First-principles data

Al2Ta [Fm-3m, No. 225]
functional: PET-MAD-S 1.6 (machine-learned potential)
volume of the unit cell (Z = 4): 240.6 Å³

GaIn2BSb2As2 [Pmm2, No. 25]
functional: PET-OMAD-S (machine-learned potential)
volume of the unit cell: 202.7 Å³
number of atoms in the cell: 8

Sn2Pb3S2Se3 [R3m, No. 160]
functional: HSE
volume of the unit cell (hexagonal axes): 821.8 Å³
number of formula units Z: 3
volume per atom: 27.39 Å³

AcKO [P4/nmm, No. 129]
functional: r²SCAN
volume of the unit cell: 263.8 Å³
number of atoms in the cell: 6

TlCuCdS2 [P2/c]
functional: r²SCAN+rVV10
volume of the unit cell: 241.4 Å³
number of formula units Z: 2

AlCdSbS [R3m, No. 160]
functional: GGA-PBEsol
volume of the unit cell (hexagonal axes): 321.8 Å³
number of atoms in the cell: 12

CuAsF5 [P21, No. 4]
functional: r²SCAN
volume of the unit cell: 200.5 Å³
number of atoms in the cell: 14

SbAs (antimony arsenide) [Pnma, No. 62]
functional: r²SCAN+rVV10
volume of the unit cell: 212.0 Å³
number of atoms in the cell: 8

PtCuIn [F-43m]
functional: MACE-MPA-0 (machine-learned potential)
volume of the unit cell: 218.6 Å³
number of atoms in the cell: 12

Al5NiRu4 [P4/mmm, No. 123]
functional: PET-OMat-S (machine-learned potential)
volume of the unit cell: 132.9 Å³
number of formula units Z: 1

CsCl5 [C2/m]
functional: r²SCAN+rVV10
volume of the unit cell (Z = 2): 359.8 Å³

InSc3Li4Te8 [C2/m, No. 12]
functional: HSE
volume of the unit cell: 825.0 Å³
number of atoms in the cell: 32